First-principles data

[r²SCAN+rVV10] Sr2TeI2 [P-3m1], at 300 K: frequency ω at which the normalized cumulative κ_L reaches 50% = 33 cm⁻¹, frequency ω at which the normalized cumulative κ_L reaches 90% = 65 cm⁻¹
[r2SCAN] YNiSi [Pnma], T/K = 300: frequency ω at which the normalized cumulative κ_L reaches 50% = 66 cm⁻¹, frequency ω at which the normalized cumulative κ_L reaches 90% = 125 cm⁻¹
[r²SCAN+rVV10] dehydroxylated pyrophyllite (Al₂Si₄O₁₁) [P-1], T/K = 300: frequency ω at which the normalized cumulative κ_L reaches 50% = 140 cm⁻¹, frequency ω at which the normalized cumulative κ_L reaches 90% = 365 cm⁻¹
[r2SCAN] Ti₂Rh [I4/mmm], T/K = 600: frequency ω at which the normalized cumulative κ_L reaches 50% = 127 cm⁻¹, frequency ω at which the normalized cumulative κ_L reaches 90% = 244 cm⁻¹
[r2SCAN] MgTi2O5 [Cmc21], at 300 K: frequency ω at which the normalized cumulative κ_L reaches 50% = 73 cm⁻¹, frequency ω at which the normalized cumulative κ_L reaches 90% = 267 cm⁻¹
[r2SCAN] K₃SbO₃ [P2₁3], T/K = 300: frequency ω at which the normalized cumulative κ_L reaches 50% = 31 cm⁻¹, frequency ω at which the normalized cumulative κ_L reaches 90% = 100 cm⁻¹
[r²SCAN+U] ZnMnSi₂O₆ [C2/c], T/K = 600: frequency ω at which the normalized cumulative κ_L reaches 50% = 76 cm⁻¹, frequency ω at which the normalized cumulative κ_L reaches 90% = 567 cm⁻¹
[r2SCAN] Cu₂InAlS₄ [I-42m], T/K = 600: frequency ω at which the normalized cumulative κ_L reaches 50% = 31 cm⁻¹, frequency ω at which the normalized cumulative κ_L reaches 90% = 63 cm⁻¹
[r2SCAN] SrCu₂O₄ [I4₁/a], T/K = 300: frequency ω at which the normalized cumulative κ_L reaches 50% = 66 cm⁻¹, frequency ω at which the normalized cumulative κ_L reaches 90% = 145 cm⁻¹
[r2SCAN] MnAlSi [I4mm], T/K = 600: frequency ω at which the normalized cumulative κ_L reaches 50% = 194 cm⁻¹, frequency ω at which the normalized cumulative κ_L reaches 90% = 339 cm⁻¹
[r2SCAN] defect chalcopyrite zinc aluminum selenide, T/K = 600: frequency ω at which the normalized cumulative κ_L reaches 50% = 43 cm⁻¹, frequency ω at which the normalized cumulative κ_L reaches 90% = 81 cm⁻¹
[r²SCAN+rVV10] γ-palladium chloride, T/K = 600: frequency ω at which the normalized cumulative κ_L reaches 50% = 59 cm⁻¹, frequency ω at which the normalized cumulative κ_L reaches 90% = 150 cm⁻¹
[r2SCAN] Cu₂RhF₆ [Pnnm], T/K = 300: frequency ω at which the normalized cumulative κ_L reaches 50% = 47 cm⁻¹, frequency ω at which the normalized cumulative κ_L reaches 90% = 116 cm⁻¹
[r²SCAN+rVV10] RbGdSe2 [R-3m], at 600 K: frequency ω at which the normalized cumulative κ_L reaches 50% = 52 cm⁻¹, frequency ω at which the normalized cumulative κ_L reaches 90% = 104 cm⁻¹
[r²SCAN+U] MnHfO4 [P2/c], at 600 K: frequency ω at which the normalized cumulative κ_L reaches 50% = 107 cm⁻¹, frequency ω at which the normalized cumulative κ_L reaches 90% = 482 cm⁻¹
[r2SCAN] CdGeAsP [I2₁2₁2₁], T/K = 300: frequency ω at which the normalized cumulative κ_L reaches 50% = 32 cm⁻¹, frequency ω at which the normalized cumulative κ_L reaches 90% = 81 cm⁻¹
[r²SCAN+U] CuFeF6 [R-3], at 300 K: frequency ω at which the normalized cumulative κ_L reaches 50% = 84 cm⁻¹, frequency ω at which the normalized cumulative κ_L reaches 90% = 267 cm⁻¹
[r2SCAN] NaZnSiO₃(OH) [P2₁2₁2₁], T/K = 300: frequency ω at which the normalized cumulative κ_L reaches 50% = 56 cm⁻¹, frequency ω at which the normalized cumulative κ_L reaches 90% = 113 cm⁻¹
[r2SCAN] β-CdP2 [P43212], at 600 K: frequency ω at which the normalized cumulative κ_L reaches 50% = 32 cm⁻¹, frequency ω at which the normalized cumulative κ_L reaches 90% = 59 cm⁻¹
[r2SCAN] Al2CO [P-4m2], at 300 K: frequency ω at which the normalized cumulative κ_L reaches 50% = 184 cm⁻¹, frequency ω at which the normalized cumulative κ_L reaches 90% = 347 cm⁻¹
[r2SCAN] LaInO₃ (lanthanum indate) [P6₃cm], T/K = 600: frequency ω at which the normalized cumulative κ_L reaches 50% = 46 cm⁻¹, frequency ω at which the normalized cumulative κ_L reaches 90% = 115 cm⁻¹
[r2SCAN] SnGeO₃ [C2/c], T/K = 300: frequency ω at which the normalized cumulative κ_L reaches 50% = 49 cm⁻¹, frequency ω at which the normalized cumulative κ_L reaches 90% = 262 cm⁻¹
[r²SCAN+rVV10] K₄SnTe₂Se₂ [Pnma], T/K = 300: frequency ω at which the normalized cumulative κ_L reaches 50% = 20 cm⁻¹, frequency ω at which the normalized cumulative κ_L reaches 90% = 57 cm⁻¹
[r2SCAN] Zr2FePtBi2 [I-42d], at 300 K: frequency ω at which the normalized cumulative κ_L reaches 50% = 48 cm⁻¹, frequency ω at which the normalized cumulative κ_L reaches 90% = 100 cm⁻¹